First-principles data

| Compound | Theory | Volume of the conventional unit cell [Å³] | Number of formula units Z |
|---|---|---|---|
| MgAgAs-type PbAuY | r²SCAN | 313.9 | 4 |